compound & space group & system & method & remark & defect formation energy at mid-gap [eV] \\
\hline
tetragonal copper(I) tetrabromoaluminate (CuAlBr₄) & P4̄2c & aluminum self-interstitial (Alᵢ), in equilibrium with the phases into which the crystal would decompose & r2SCAN+rVV10 with HSE06 band edges & further charges may be stable & 5.26 \\
orthorhombic ordered Cd₀.₂₅Zn₀.₇₅O & Pmn2₁ & oxygen self-interstitial (Oᵢ), in the growth that favours it most & r2SCAN with HSE06 band edges & - & 2.52 \\
orthorhombic Bi₃B₅O₁₂ & Pnma & hydrogen interstitial defect (Hᵢ), in the growth that favours it most & r2SCAN+rVV10 with HSE06 band edges & - & 0.47 \\
monoclinic Ba₂CaAl₂P₄ & C2/m & substitutional oxygen on the phosphorus site (O_P), site 4i at 0.47 0 0.25, in the growth that favours it most & r2SCAN+rVV10 with HSE06 band edges & - & 0.62 \\
Ag2CdSnS4 & Pc & Cr on Sn's site, in the growth that favours it most & r2SCAN+rVV10 with HSE06 band edges & - & 1.22 \\
rhombohedral tricalcium tungstate (Ca₃WO₆) & R3̄ & oxygen self-interstitial (Oᵢ), in the growth that favours it most & r2SCAN with HSE06 band edges & further charges may be stable & 2.20 \\
monoclinic Ca₃AlN₃ & P2₁/c & aluminum vacancy (V_Al), in the growth that favours it most & r2SCAN with HSE06 band edges & further charges may be stable & 3.82 \\
LaRhO3 & Pnma & Rh on La's site, in the growth that favours it most & r2SCAN with HSE06 band edges & - & 1.81 \\
CaBi2HfO6 & R3 & Bi vacancy, site 3a at 0 0 0.71, in the growth that favours it most & r2SCAN with HSE06 band edges & - & 0.19 \\
tetragonal K₂MgH₄ & I4/mmm & potassium on the magnesium site (K_Mg), in equilibrium with the phases into which the crystal would decompose & r2SCAN with HSE06 band edges & further charges may be stable & 2.45 \\
orthorhombic MgB₂C₂ & Cmce & magnesium vacancy (V_Mg), site 8f at 0 0.22 0.49, in the growth that favours it most & r2SCAN with HSE06 band edges & - & 1.73 \\
tetragonal cuprous sulfide & - & substitutional arsenic on the sulfur site (As_S), in the growth that favours it most & r2SCAN with HSE06 band edges & further charges may be stable & 0.80 \\